Calculations on R-3 CaSnO3(10-14) on P4mm BaTiO3(110) with r2SCAN+rVV10 with HSE06 band edges yield a valence-band offset (CaSnO<sub>3</sub> minus BaTiO<sub>3</sub>) of -0.572 eV and a conduction-band offset (CaSnO<sub>3</sub> minus BaTiO<sub>3</sub>) of 0.947 eV.
With r2SCAN+rVV10 with HSE06 band edges, we obtain for the Fm-3m ZrO<sub>2</sub> (110)/F-43m ZnTe (110) heterojunction a valence-band offset (ZrO<sub>2</sub> minus ZnTe) of -2.77 eV and a conduction-band offset (ZrO<sub>2</sub> minus ZnTe) of 0.19 eV.
With r2SCAN+rVV10 with HSE06 band edges, we obtain for the C2/c BiO<sub>2</sub> (100)/P-4m2 InGaP<sub>2</sub> (112) [zincblende (110)] heterojunction a valence-band offset (BiO<sub>2</sub> minus InGaP<sub>2</sub>) of -1.56 eV and a conduction-band offset (BiO<sub>2</sub> minus InGaP<sub>2</sub>) of -1.03 eV.
Calculations on the Pna2<sub>1</sub> BeSiN<sub>2</sub> (010)/P4<sub>2</sub>/nmc HfO<sub>2</sub> (100) heterojunction with r2SCAN+rVV10 with HSE06 band edges yield a valence-band offset (BeSiN<sub>2</sub> minus HfO<sub>2</sub>) of 1.26 eV and a conduction-band offset (BeSiN<sub>2</sub> minus HfO<sub>2</sub>) of 1.46 eV.
Calculations on the Pnma LaYO<sub>3</sub> (100)/P31c Ge<sub>3</sub>N<sub>4</sub> (10-10) heterojunction with r2SCAN+rVV10 with HSE06 band edges yield a valence-band offset (LaYO<sub>3</sub> minus Ge<sub>3</sub>N<sub>4</sub>) of -1.27 eV and a conduction-band offset (LaYO<sub>3</sub> minus Ge<sub>3</sub>N<sub>4</sub>) of 1.26 eV.
Calculations on the C2/c SrSiO<sub>3</sub> (10-1)/R-3m Bi<sub>2</sub>Te<sub>2</sub>Se (0001) heterojunction with r2SCAN+rVV10 with HSE06 band edges yield a valence-band offset (SrSiO<sub>3</sub> minus Bi<sub>2</sub>Te<sub>2</sub>Se) of -2.57 eV and a conduction-band offset (SrSiO<sub>3</sub> minus Bi<sub>2</sub>Te<sub>2</sub>Se) of 3.59 eV.
Calculations on the Fm-3m MgO (100)/P4/nmm AgLaOS (001) heterojunction, fit 3 with r2SCAN+rVV10 with HSE06 band edges yield a valence-band offset (MgO minus AgLaOS) of -2.52 eV and a conduction-band offset (MgO minus AgLaOS) of 1.78 eV.
With r2SCAN+rVV10 with HSE06 band edges, we obtain for the C2/m Zn<sub>2</sub>V<sub>2</sub>O<sub>7</sub> (021)/F-43m AlP (110) heterojunction a valence-band offset (Zn<sub>2</sub>V<sub>2</sub>O<sub>7</sub> minus AlP) of -1.43 eV and a conduction-band offset (Zn<sub>2</sub>V<sub>2</sub>O<sub>7</sub> minus AlP) of -0.25 eV.
Calculations on the F-43m CdS (111)B/F-43m AlAs (111)A heterojunction, fit 3 with r2SCAN+rVV10 with dielectric-dependent hybrid r2SCAN band edges (remark: not checked against measurements) yield a valence-band offset (CdS minus AlAs) of -1.00 eV and a conduction-band offset (CdS minus AlAs) of -0.63 eV.
With r2SCAN+rVV10 with HSE06 band edges, we obtain for the I-42d AgAlTe<sub>2</sub> (101)/Pm-3m CsHgF<sub>3</sub> (100) heterojunction, fit 2 a valence-band offset (AgAlTe<sub>2</sub> minus CsHgF<sub>3</sub>) of 1.90 eV and a conduction-band offset (AgAlTe<sub>2</sub> minus CsHgF<sub>3</sub>) of 1.53 eV.
With r2SCAN+rVV10 with HSE06 band edges, we obtain for P63/mmc LiNbO2(0001) on P212121 As2O5(101) a valence-band offset (LiNbO<sub>2</sub> minus As<sub>2</sub>O<sub>5</sub>) of 3.73 eV and a conduction-band offset (LiNbO<sub>2</sub> minus As<sub>2</sub>O<sub>5</sub>) of 2.30 eV.
With r2SCAN+rVV10 with HSE06 band edges, we obtain for I-42d AgInTe2(110) on P-3m1 Ho2O2Se(01-11) (remark: 4f levels left out) a valence-band offset (AgInTe<sub>2</sub> minus Ho<sub>2</sub>O<sub>2</sub>Se) of 0.89 eV and a conduction-band offset (AgInTe<sub>2</sub> minus Ho<sub>2</sub>O<sub>2</sub>Se) of -1.28 eV.
Calculations on the P6<sub>1</sub> In<sub>2</sub>Se<sub>3</sub> (10-10)/Fm-3m Li<sub>2</sub>S (111) heterojunction with r2SCAN+rVV10 with HSE06 band edges yield a valence-band offset (In<sub>2</sub>Se<sub>3</sub> minus Li<sub>2</sub>S) of 0.874 eV and a conduction-band offset (In<sub>2</sub>Se<sub>3</sub> minus Li<sub>2</sub>S) of -1.59 eV.
With r2SCAN+rVV10 with HSE06 band edges, we obtain for P-43m Cu3TaS4(110) on Fd-3m Ge(110) a valence-band offset (Cu<sub>3</sub>TaS<sub>4</sub> minus Ge) of -1.56 eV and a conduction-band offset (Cu<sub>3</sub>TaS<sub>4</sub> minus Ge) of 0.61 eV.
With r2SCAN+rVV10 with HSE06 band edges, we obtain for the Pbcn AlTaO<sub>4</sub> (010)/Pnna BiTaO<sub>4</sub> (110) heterojunction a valence-band offset (AlTaO<sub>4</sub> minus BiTaO<sub>4</sub>) of 0.158 eV and a conduction-band offset (AlTaO<sub>4</sub> minus BiTaO<sub>4</sub>) of 0.927 eV.
With r2SCAN+rVV10 with HSE06 band edges, we obtain for the I4<sub>1</sub>/amd YPO<sub>4</sub> (100)/F-43m HfPdSn (110) heterojunction a valence-band offset (YPO<sub>4</sub> minus HfPdSn) of -4.59 eV and a conduction-band offset (YPO<sub>4</sub> minus HfPdSn) of 2.70 eV.
With r2SCAN+rVV10 with HSE06 band edges, we obtain for the P2<sub>1</sub>/c BaO<sub>2</sub>H<sub>2</sub> (10-1)/Pnma Ca<sub>2</sub>Ge (001) heterojunction a valence-band offset (BaO<sub>2</sub>H<sub>2</sub> minus Ca<sub>2</sub>Ge) of -4.94 eV and a conduction-band offset (BaO<sub>2</sub>H<sub>2</sub> minus Ca<sub>2</sub>Ge) of 0.845 eV.
Calculations on Fd-3m Ge(110) on Pnma CaTiO3(001) with r2SCAN+rVV10 with HSE06 band edges yield a valence-band offset (Ge minus CaTiO<sub>3</sub>) of 3.91 eV and a conduction-band offset (Ge minus CaTiO<sub>3</sub>) of 0.65 eV.
With r2SCAN+rVV10 with HSE06 band edges, we obtain for the Pm-3m SrZrO<sub>3</sub> (110)/Fddd Ag<sub>2</sub>SO<sub>4</sub> (011) heterojunction a valence-band offset (SrZrO<sub>3</sub> minus Ag<sub>2</sub>SO<sub>4</sub>) of 0.39 eV and a conduction-band offset (SrZrO<sub>3</sub> minus Ag<sub>2</sub>SO<sub>4</sub>) of 2.08 eV.
Calculations on the Pmc2<sub>1</sub> ScAlN<sub>2</sub> (010) [wurtzite (10-10)]/R-3m B (01-12) heterojunction with r2SCAN+rVV10 with HSE06 band edges yield a valence-band offset (ScAlN<sub>2</sub> minus B) of -1.81 eV and a conduction-band offset (ScAlN<sub>2</sub> minus B) of 0.345 eV.
With r2SCAN+rVV10 with HSE06 band edges, we obtain for the Cmcm Sr<sub>2</sub>Ta<sub>2</sub>O<sub>7</sub> (010)/F-43m CuBr (110) heterojunction a valence-band offset (Sr<sub>2</sub>Ta<sub>2</sub>O<sub>7</sub> minus CuBr) of -2.50 eV and a conduction-band offset (Sr<sub>2</sub>Ta<sub>2</sub>O<sub>7</sub> minus CuBr) of -0.33 eV.
With r2SCAN+rVV10, we obtain for Pnma SrZrO3(101) on Pm-3m SrTiO3(100), fit 2 (remark: this method missed its lab check) a valence-band offset (SrZrO<sub>3</sub> minus SrTiO<sub>3</sub>) of -0.42 eV and a conduction-band offset (SrZrO<sub>3</sub> minus SrTiO<sub>3</sub>) of 1.61 eV. In experiments on the interface of SrZrO3 with SrTiO3, the valence band offset is 0.5 eV (SrTiO3's edge is the higher).
Calculations on the Fm-3m SrCl<sub>2</sub> (111)/F-43m InP (100) heterojunction, fit 4 with r2SCAN+rVV10 with HSE06 band edges yield a valence-band offset (SrCl<sub>2</sub> minus InP) of -3.12 eV and a conduction-band offset (SrCl<sub>2</sub> minus InP) of 2.14 eV.
Calculations on the F-43m BP (110)/F-43m AlP (110) heterojunction with r2SCAN+rVV10 with HSE06 band edges yield a valence-band offset (BP minus AlP) of 1.21 eV and a conduction-band offset (BP minus AlP) of 0.899 eV.